r²SCAN predicts that Sr4CaAg in No. 123 has a shear modulus of elasticity of 6.2 GPa, a tensile modulus of 16.4 GPa, a ν of 0.33, a mass per unit volume of 3.10 g/cm^3, a K of 16.1 GPa and a universal anisotropy of 3.9.

r2SCAN+U+rVV10 gives CrI3 in No. 193 a shear modulus of elasticity of 6 GPa and a tensile modulus of 16 GPa.

r²SCAN gives Mn4CoSiB2 in No. 12 a shear modulus of elasticity of 127 GPa and a tensile modulus of 303 GPa.

r²SCAN predicts that La2Ga3Al5 in No. 72 has a shear modulus of elasticity of 29.2 GPa, a tensile modulus of 77.5 GPa, a ν of 0.33, a mass per unit volume of 5.00 g/cm^3, a K of 75.0 GPa and a universal anisotropy of 0.57.